orthorhombic Cu2NiSiS4 (Fmm2, orthorhombic); HSE06; calculated band gap 1.15 eV
LiBa2AgBr6 (R3); vdW-DF; calculated band gap 3.24 eV